Calculated properties

[r2SCAN meta-GGA] tetragonal PdF2: gap slope with pressure = 0.5 meV/GPa, theoretical gap slope with log volume = -0.05 eV, theoretical least direct gap slope with log volume = -0.06 eV, log moment slope with log volume = 0.19, hydrostatic bulk modulus = 104 GPa